{"compound": "AlBa₂InTe₅", "space_group": "Cmc2₁, no. 36", "system": "at 300 kelvin", "method": "r²SCAN+rVV10", "cubic forces at classical thermal displacements percent of harmonic": 22, "four phonon percent of heat carrying phonons scattering": 13, "tunnelling percent of conductivity": 23}
{"compound": "Na2SO3", "space_group": "P-3", "system": "at 300 K", "method": "r²SCAN", "cubic forces at classical thermal displacements percent of harmonic": 17}
{"compound": "InPt", "space_group": "C2/m, no. 12", "system": "at 300 kelvin", "method": "r²SCAN", "cubic forces at classical thermal displacements percent of harmonic": 22, "four phonon percent of heat carrying phonons scattering": 9, "tunnelling percent of conductivity": 13}
{"compound": "lithium gallosilicate bromide sodalite (BrGa₃Li₄O₁₂Si₃)", "system": "at 300 kelvin", "method": "r²SCAN", "cubic forces at classical thermal displacements percent of harmonic": 15, "four phonon percent of heat carrying phonons scattering": 6, "tunnelling percent of conductivity": 6}